Calculated properties

## cubic cobalt(II) oxide (Fm-3m)
GGA-PBE results
unit cell volume (Z = 4): 73.76 Å³

## Ga3BN3As (P3m1)
r²SCAN+SOC results
cell volume: 96.25 Å³
number of formula units Z: 1

## Sr3Ag8Zn3 (C2/m)
r²SCAN results
unit cell volume: 609.6 Å³
number of atoms in the cell: 28

## Eu3Cu4Ga7 (C2/m)
PBE+U results
unit cell volume (28 atoms): 542.9 Å³

## HoFeB (P4/nmm)
r²SCAN+rVV10 results
unit cell volume: 91.86 Å³
number of formula units Z: 2

## chalcopyrite-type zinc silicon phosphide
DFT-LDA results
volume of the unit cell (Z = 4): 296.6 Å³

## fluorite-type strontium fluoride
MACE-MPA-0 (machine-learned potential) results
unit cell volume: 203.6 Å³
number of formula units Z: 4
volume per atom: 16.97 Å³

## Pb2MgNb2O10 (P42/mnm)
r²SCAN results
cell volume V (Z = 2): 372.9 Å³

## CsCl-type cesium bromide
GGA-PBEsol results
unit cell volume: 76.66 Å³
number of atoms in the cell: 2

## BiNbO2(SeO3)2 (Aem2)
r²SCAN+rVV10 results
volume of the conventional unit cell (Z = 4): 660.0 Å³
volume per atom: 13.75 Å³

## BaZnSn (P63/mmc)
GGA-PBEsol results
volume of the unit cell (Z = 2): 182.6 Å³

## KAsTeO6 (P312)
r²SCANh results
unit cell volume: 130.4 Å³
number of atoms in the cell: 9

## Ag5Cu3S4 (R-3m)
r²SCAN results
unit cell volume (hexagonal axes, Z = 6): 1367 Å³

## BiSbAs (P3m1)
r²SCAN+rVV10 results
unit cell volume (6 atoms): 173.6 Å³
volume per atom: 28.94 Å³

## PbCdSeTe (R3m)
r²SCAN results
unit cell volume (hexagonal axes): 344.1 Å³
number of formula units Z: 3

## Ni6Cu2AgIn3 (P-6m2)
GGA-PBEsol results
volume of the conventional unit cell: 183.3 Å³
number of atoms in the cell: 12

## W2RhCo (P4/mmm)
GGA-PBEsol results
unit cell volume (4 atoms): 54.37 Å³
volume per atom: 13.59 Å³

## heazlewoodite-type trinickel diselenide
GGA-PBE results
unit-cell volume (hexagonal axes, 15 atoms): 229.1 Å³
volume per atom: 15.27 Å³

## BaCa(CO3)2 (R32)
r²SCAN results
unit-cell volume (hexagonal axes): 424.2 Å³
number of atoms in the cell: 30

## Sr3MgIn2 (P4/mmm)
PET-OMat-S (machine-learned potential) results
unit-cell volume: 208.6 Å³
number of atoms in the cell: 6
volume per atom: 34.76 Å³

## Al2Ga2PAs3 (R3m)
GGA-PBE results
unit cell volume (hexagonal axes, 24 atoms): 561.1 Å³
volume per atom: 23.38 Å³

## Si15O8N14 (Cc)
r²SCAN results
conventional cell volume: 1766 Å³
number of atoms in the cell: 148

## Mn3GeC (Pm-3m)
r²SCAN results
volume of the unit cell (5 atoms): 53.40 Å³

## WMoS3Se (P3m1)
rev-vdW-DF2 results
volume of the unit cell: 112.7 Å³
number of formula units Z: 1